DFT results

- orthorhombic Mg5Se4S (space group Immm): the RPA on the bulk modulus (on r2SCAN's orbitals) bulk modulus K calculated within the RPA 72.9 GPa